DFT results

## spinel TiS2, substitutional tantalum on the titanium site (TaTi), 1-in-16 replacement
r²SCAN results
substitutional energy: 0.60 eV

## Ba2YInSe5 (space group Cmc21)
r²SCAN and r²SCAN+rVV10 results
ε_inf: 6.10
ionic permittivity: 6.90
optical refractive index: 2.47
Δn: 0.091
reflectivity below the band gap: 0.179
αe: 40.2 Å³ per formula unit

## NiYb2BaO5 (space group Immm)
r²SCAN+U results
percent change in lattice parameter a per 1% change in volume: 0.30
percent change in lattice parameter b per 1% change in volume: 0.37
Δc/c0 in percent at a ΔV/V0 of 1%: 0.33

## YCrWO6 (space group Pna21), (210) surface, ending in O (out of 7 O) over 3 O, O, YW, Cr, CrW, 6 O (out of 7 O) and O, from the bulk band edges
HSE results
surface electron affinity (EA): 3.45 eV

## Ti2NaCl6 (space group P-31m)
PBEsol+SOC results
magnetization M: 0.33 Bohr magnetons per atom

## Na4K3RbS4 (space group I4mm)
GGA-PBEsol results
ε∞ (isotropic average): 3.618
directionally averaged long-wavelength refractive index: 1.902
Δn (ne − no): 0.006

## Mo2AlLiO8 (space group P-1)
HSE results
magnetization M: 0.00 Bohr magnetons per atom

## Zn5Ag7Ca (space group Imm2)
r²SCAN results
bare plasma frequency ωpl: 6.04 eV
Fermi velocity vF (rms): 8.74 ×10⁵ m/s
ρλ: 12.2 ×10⁻¹⁶ Ω m²
lowest Drude plasma frequency: 5.88 eV
maximum plasma frequency: 6.19 eV
resistivity–mean free path product along the best axis: 11.4 ×10⁻¹⁶ Ω m²

## PtCu5Cl12 (space group C2/m)
r²SCAN+U+rVV10 results
E_f: -0.70 eV atom⁻¹

## MgAl2Se4 on ZrSSe
r²SCAN+rVV10 results
remark: unreliable, as it has next to no gap
binding energy Eb: 12.6 meV Å⁻²
interface spacing: 3.54 angstrom
interface dipole: -0.177 eV

## MnK2GeCl6 (space group P-1)
r²SCAN+U+rVV10 results
magnetization M: 0.00 Bohr magnetons per atom

## ScMg3Au2 (space group Pmc21)
r²SCAN results
modulus of rigidity (G): 20.0 GPa
Young's modulus: 54.8 GPa
transverse contraction ratio: 0.37
density: 7.16 g/cc
bulk modulus: 67.7 GPa
universal elastic anisotropy index: 4.3